{"formula": "chalcopyrite GaSb0.5As0.5", "case": "arsenic-site oxygen (OAs), in the growth that favours it most", "xc": "r2SCAN+rVV10 with HSE06 band edges", "formation energy (E_F = E_g/2) [eV]": 2.18}